Task: estimate the PBEsol+D3 result for Ag3Br6Cl2I [C2/m] (remark: doubtful: it includes the strain energy of another functional's geometry).
Answer: E_mix (ref. AgIBr2 and AgClBr2, both C2/m) 6.716 meV per atom